Computed values

monoclinic TiGeO4 (P21), m/n superlattice, m = 4, n = 4 / r²SCAN / electron effective mass m* 3.52 m₀